Calculations on K₄MnNp₃Te₈ [R3̄m] with r2SCAN+rVV10 yield a spin polarization of the current of 100 %. Calculations on FeRbS₃U [Cmcm] with r2SCAN yield a spin polarization of the current of -100 %.